| formula | functional | out-of-plane interlayer force constant per unit area [GPa/nm] | interlayer sliding stiffness [GPa/nm] | vertical separation Δz from the lower layer's top atom to the upper layer's bottom atom [Å] |
|---|---|---|---|---|
| MgAl2Se4 bilayer | r2SCAN+rVV10 | 38.8 | 10.0 | 3.35 |